Computed values

compound & space group & case & method & result \\
\hline
ZrTe0.481S1.519 & P-3m1 & random alloy & HSE & theoretical band gap with SOC 0.80 eV; theoretical minimum direct band gap over the sampled k-points 1.63 eV \\
Sr3WN3 & No. 176 & - & HSE & theoretical band gap with SOC 0.00 eV \\
Ge1.111Si1.889N4 & No. 176 & random solid solution & HSE & theoretical band gap with SOC 5.16 eV; theoretical E_g^dir 5.27 eV \\
Mg2Ag9Sn & No. 123 & - & r²SCAN & theoretical band gap with SOC 0.00 eV \\
CaxSr1−xSnO3 (x = 0.125) & No. 62 & random solid solution & HSE & theoretical band gap with SOC 3.60 eV; theoretical E_g^dir 3.66 eV; theoretical band gap bowing parameter 0.14 eV \\
Hf2Pd5Pt5 & C2/m & - & r²SCAN & theoretical band gap with SOC 0.00 eV \\
ordered In0.25Ga1.75O3 & No. 2 & - & HSE & theoretical band gap with SOC 3.94 eV \\
TaMoFe & P4/nmm & - & r²SCAN & theoretical band gap with SOC 0.00 eV \\
RbPdTeO6 & P312 & - & r²SCAN & theoretical band gap with SOC 0.00 eV \\
LuNiSn4 & No. 65 & - & r²SCAN & theoretical band gap with SOC 0.00 eV \\
Sc0.65In0.35NbO4 & P2/c & random alloy & HSE & theoretical band gap with SOC 5.04 eV \\
Mo2Pd5Pt5 & No. 12 & - & r²SCAN & theoretical band gap with SOC 0.00 eV \\